DFT results

triclinic BaV3B4O12 (P1, no. 1)
functional: PBEsol+U
total (electronic + ionic) dielectric constant: 17.4